Computed values

Task: estimate the r²SCAN result for Ba2Co5P4 (space group C2/m) (remark: metallic, and in good metals electrons carry most of the heat).
Answer: bulk modulus divided by modulus of rigidity 1.64, longitudinal sound velocity 5.10 km/s, S-wave velocity V<sub>S</sub> 2.96 km/s, average acoustic velocity 3.28 km/s, T<sub>D</sub> 383 K and minimum lattice contribution to the thermal conductivity 0.94 W m-1 K-1

Q: What does r²SCAN give for ordered BaIn<sub>1.5</sub>Ga<sub>0.5</sub> (space group No. 8) (remark: metallic, and in good metals electrons carry most of the heat)?
A: The bulk modulus divided by modulus of rigidity is 1.37, the longitudinal sound velocity is 3.36 km/s, the S-wave velocity V<sub>S</sub> is 2.04 km/s, the average acoustic velocity is 2.26 km/s, the T<sub>D</sub> is 214 K and the minimum lattice contribution to the thermal conductivity is 0.42 W m-1 K-1.

Task: estimate the r²SCAN+rVV10 result for K2ZnTe2 (space group Ibam).
Answer: bulk modulus divided by modulus of rigidity 2.27, longitudinal sound velocity 2.94 km/s, S-wave velocity V<sub>S</sub> 1.55 km/s, average acoustic velocity 1.73 km/s, T<sub>D</sub> 158 K and minimum lattice contribution to the thermal conductivity 0.32 W m-1 K-1

Task: estimate the r²SCAN result for Y2PdPtGa4 (space group Amm2) (remark: metallic, and in good metals electrons carry most of the heat).
Answer: bulk modulus divided by modulus of rigidity 1.94, longitudinal sound velocity 4.69 km/s, S-wave velocity V<sub>S</sub> 2.59 km/s, average acoustic velocity 2.89 km/s, T<sub>D</sub> 327 K and minimum lattice contribution to the thermal conductivity 0.79 W m-1 K-1

Q: What does r²SCAN+rVV10 give for CrCuSrTe<sub>3</sub> (space group No. 63) (remark: metallic, and in good metals electrons carry most of the heat)?
A: The bulk modulus divided by modulus of rigidity is 2.00, the longitudinal sound velocity is 3.56 km/s, the S-wave velocity V<sub>S</sub> is 1.95 km/s, the average acoustic velocity is 2.17 km/s, the T<sub>D</sub> is 219 K and the minimum lattice contribution to the thermal conductivity is 0.48 W m-1 K-1.

Task: estimate the r²SCAN result for trimanganese silicide (space group No. 223) (remark: metallic, and in good metals electrons carry most of the heat).
Answer: bulk modulus divided by modulus of rigidity 0.92, longitudinal sound velocity 5.61 km/s, S-wave velocity V<sub>S</sub> 3.74 km/s, average acoustic velocity 4.09 km/s, T<sub>D</sub> 521 K and minimum lattice contribution to the thermal conductivity 1.3 W m-1 K-1

Task: estimate the r²SCAN result for PdCoGe<sub>2</sub> (space group No. 26) (remark: metallic, and in good metals electrons carry most of the heat).
Answer: bulk modulus divided by modulus of rigidity 1.82, longitudinal sound velocity 5.20 km/s, S-wave velocity V<sub>S</sub> 2.93 km/s, average acoustic velocity 3.25 km/s, T<sub>D</sub> 397 K and minimum lattice contribution to the thermal conductivity 1.0 W m-1 K-1

Task: estimate the r²SCAN result for VIrO<sub>5</sub> (space group No. 15).
Answer: bulk modulus divided by modulus of rigidity 1.41, longitudinal sound velocity 4.67 km/s, S-wave velocity V<sub>S</sub> 2.82 km/s, average acoustic velocity 3.12 km/s, T<sub>D</sub> 394 K and minimum lattice contribution to the thermal conductivity 1.0 W m-1 K-1

Task: estimate the r²SCAN result for Zn<sub>3</sub>Pd<sub>2</sub>Ca<sub>2</sub> (space group No. 12) (remark: metallic, and in good metals electrons carry most of the heat).
Answer: bulk modulus divided by modulus of rigidity 2.42, longitudinal sound velocity 3.96 km/s, S-wave velocity V<sub>S</sub> 2.04 km/s, average acoustic velocity 2.29 km/s, T<sub>D</sub> 253 K and minimum lattice contribution to the thermal conductivity 0.62 W m-1 K-1

Task: estimate the r²SCAN result for PtCa<sub>6</sub>O<sub>8</sub> (space group No. 225).
Answer: bulk modulus divided by modulus of rigidity 1.68, longitudinal sound velocity 6.76 km/s, S-wave velocity V<sub>S</sub> 3.90 km/s, average acoustic velocity 4.33 km/s, T<sub>D</sub> 534 K and minimum lattice contribution to the thermal conductivity 1.4 W m-1 K-1

Task: estimate the r²SCAN+U result for Fe<sub>4</sub>DyBaO<sub>7</sub> (space group No. 4).
Answer: bulk modulus divided by modulus of rigidity 3.11, longitudinal sound velocity 5.38 km/s, S-wave velocity V<sub>S</sub> 2.55 km/s, average acoustic velocity 2.87 km/s, T<sub>D</sub> 356 K and minimum lattice contribution to the thermal conductivity 1.0 W m-1 K-1

Task: estimate the r²SCAN result for GaLa<sub>12</sub>Si<sub>5</sub> (space group No. 71) (remark: metallic, and in good metals electrons carry most of the heat).
Answer: bulk modulus divided by modulus of rigidity 2.01, longitudinal sound velocity 3.52 km/s, S-wave velocity V<sub>S</sub> 1.93 km/s, average acoustic velocity 2.15 km/s, T<sub>D</sub> 205 K and minimum lattice contribution to the thermal conductivity 0.42 W m-1 K-1

Q: What does r²SCAN+rVV10 give for Sr<sub>3</sub>P<sub>4</sub> (space group No. 43)?
A: The bulk modulus divided by modulus of rigidity is 1.58, the longitudinal sound velocity is 4.98 km/s, the S-wave velocity V<sub>S</sub> is 2.92 km/s, the average acoustic velocity is 3.24 km/s, the T<sub>D</sub> is 326 K and the minimum lattice contribution to the thermal conductivity is 0.69 W m-1 K-1.

Q: What does r²SCAN give for AuCoSe<sub>2</sub> (space group No. 166)?
A: The bulk modulus divided by modulus of rigidity is 2.64, the longitudinal sound velocity is 4.02 km/s, the S-wave velocity V<sub>S</sub> is 2.02 km/s, the average acoustic velocity is 2.26 km/s, the T<sub>D</sub> is 249 K and the minimum lattice contribution to the thermal conductivity is 0.61 W m-1 K-1.

Q: What does r²SCAN+U give for NiTiTeO6 (space group P-31c)?
A: The bulk modulus divided by modulus of rigidity is 2.09, the longitudinal sound velocity is 6.64 km/s, the S-wave velocity V<sub>S</sub> is 3.59 km/s, the average acoustic velocity is 4.01 km/s, the T<sub>D</sub> is 537 K and the minimum lattice contribution to the thermal conductivity is 1.6 W m-1 K-1.

Q: What does r²SCAN give for Ba3Au2Ga4 (space group C2/m) (remark: metallic, and in good metals electrons carry most of the heat)?
A: The bulk modulus divided by modulus of rigidity is 2.48, the longitudinal sound velocity is 3.17 km/s, the S-wave velocity V<sub>S</sub> is 1.62 km/s, the average acoustic velocity is 1.82 km/s, the T<sub>D</sub> is 177 K and the minimum lattice contribution to the thermal conductivity is 0.38 W m-1 K-1.

Q: What does r²SCAN+rVV10 give for NdRbS<sub>2</sub> (space group No. 166)?
A: The bulk modulus divided by modulus of rigidity is 1.64, the longitudinal sound velocity is 4.41 km/s, the S-wave velocity V<sub>S</sub> is 2.55 km/s, the average acoustic velocity is 2.83 km/s, the T<sub>D</sub> is 274 K and the minimum lattice contribution to the thermal conductivity is 0.56 W m-1 K-1.

Task: estimate the r²SCAN result for Sr<sub>6</sub>CoC<sub>2</sub>N<sub>7</sub> (space group No. 18).
Answer: bulk modulus divided by modulus of rigidity 2.23, longitudinal sound velocity 4.87 km/s, S-wave velocity V<sub>S</sub> 2.58 km/s, average acoustic velocity 2.89 km/s, T<sub>D</sub> 332 K and minimum lattice contribution to the thermal conductivity 0.83 W m-1 K-1

Task: estimate the r²SCAN result for Zn<sub>2</sub>Ni<sub>3</sub>V (space group No. 123) (remark: metallic, and in good metals electrons carry most of the heat).
Answer: bulk modulus divided by modulus of rigidity 2.36, longitudinal sound velocity 5.84 km/s, S-wave velocity V<sub>S</sub> 3.04 km/s, average acoustic velocity 3.40 km/s, T<sub>D</sub> 447 K and minimum lattice contribution to the thermal conductivity 1.3 W m-1 K-1

Q: What does r²SCAN+U give for Ni<sub>2</sub>Ag<sub>2</sub>F<sub>7</sub> (space group No. 227) (remark: metallic, and in good metals electrons carry most of the heat)?
A: The bulk modulus divided by modulus of rigidity is 3.36, the longitudinal sound velocity is 5.06 km/s, the S-wave velocity V<sub>S</sub> is 2.33 km/s, the average acoustic velocity is 2.63 km/s, the T<sub>D</sub> is 338 K and the minimum lattice contribution to the thermal conductivity is 1.0 W m-1 K-1.

Q: What does r²SCAN give for Mg4PdPtGe2 (space group P-6m2) (remark: metallic, and in good metals electrons carry most of the heat)?
A: The bulk modulus divided by modulus of rigidity is 1.81, the longitudinal sound velocity is 4.99 km/s, the S-wave velocity V<sub>S</sub> is 2.82 km/s, the average acoustic velocity is 3.13 km/s, the T<sub>D</sub> is 358 K and the minimum lattice contribution to the thermal conductivity is 0.87 W m-1 K-1.

Task: estimate the r²SCAN+rVV10 result for TiGeSe<sub>6</sub> (space group No. 12).
Answer: bulk modulus divided by modulus of rigidity 1.63, longitudinal sound velocity 3.20 km/s, S-wave velocity V<sub>S</sub> 1.86 km/s, average acoustic velocity 2.06 km/s, T<sub>D</sub> 214 K and minimum lattice contribution to the thermal conductivity 0.47 W m-1 K-1

Q: What does r²SCAN give for magnesium boronitride (space group No. 123)?
A: The bulk modulus divided by modulus of rigidity is 2.08, the longitudinal sound velocity is 8.54 km/s, the S-wave velocity V<sub>S</sub> is 4.62 km/s, the average acoustic velocity is 5.16 km/s, the T<sub>D</sub> is 698 K and the minimum lattice contribution to the thermal conductivity is 2.0 W m-1 K-1.

Q: What does r²SCAN give for Sc<sub>6</sub>Si<sub>2</sub>AsSe<sub>3</sub> (space group No. 12) (remark: metallic, and in good metals electrons carry most of the heat)?
A: The bulk modulus divided by modulus of rigidity is 1.50, the longitudinal sound velocity is 6.07 km/s, the S-wave velocity V<sub>S</sub> is 3.61 km/s, the average acoustic velocity is 3.99 km/s, the T<sub>D</sub> is 434 K and the minimum lattice contribution to the thermal conductivity is 0.98 W m-1 K-1.